According to BLYP, CuMnAs (space group P4/nmm) (-2% biaxial strain in the (001) plane) (remark: not the ground state) has a magnetic moment of 0.82 μ_B/atom.
According to DFT (r2SCAN), Nb<sub>2</sub>VSe<sub>4</sub> (space group C2/m) has a magnetic moment of 0.00 μ_B/atom.
According to DFT (r2SCAN), SrSnN<sub>2</sub> (space group R-3m) has a magnetic moment of 0.00 μ_B/atom.
According to DFT (r2SCAN), SrRuF6 (space group R-3m, #166) has a magnetic moment of 0.00 μ_B/atom.
At the DFT (r2SCAN) level, Mn2CoPd9 (space group P4/mmm) shows a magnetic moment of 1.10 μ_B/atom.
At the DFT (r2SCAN) level, Ba<sub>2</sub>SrCa (space group P2/m) shows a magnetic moment of 0.00 μ_B/atom.
According to r2SCAN0, YAlB<sub>2</sub>O<sub>6</sub> (space group C2/c) has a magnetic moment of 0.00 μ_B/atom.
At the DFT (r2SCAN) level, Gd<sub>2</sub>ZnGa<sub>3</sub> (space group Cm) shows a magnetic moment of 2.54 μ_B/atom.
According to DFT (r2SCAN), BaNd<sub>2</sub>Mn<sub>2</sub>O<sub>7</sub> (space group I4/mmm) (remark: 4f moments left out; the magnetic order is undecided) has a magnetic moment of 0.67 μ_B/atom.
At the DFT (r2SCAN) level, Sr<sub>2</sub>CaSbO<sub>6</sub> (space group P2<sub>1</sub>/c) shows a magnetic moment of 0.10 μ_B/atom.
At the r2SCAN+U level, In<sub>3</sub>NpF<sub>7</sub> (space group Cm) shows a magnetic moment of 0.27 μ_B/atom.
According to DFT (r2SCAN), Fe<sub>2</sub>Co<sub>2</sub>B (space group Amm2) (remark: the magnetic order is undecided) has a magnetic moment of 1.75 μ_B/atom.
At the hybrid DFT (HSE06) level, RuSi<sub>4</sub>P<sub>4</sub> (space group P1) shows a magnetic moment of 0.00 μ_B/atom.
At the DFT (r2SCAN) level, Y6Ge17 (space group P63/mcm) shows a magnetic moment of 0.00 μ_B/atom.
According to DFT (r2SCAN), KAu<sub>5</sub> (space group P6/mmm) has a magnetic moment of 0.00 μ_B/atom.
According to r2SCAN+rVV10, NiFeAl<sub>2</sub>S<sub>5</sub> (space group P6<sub>3</sub>/mmc) has a magnetic moment of 0.00 μ_B/atom.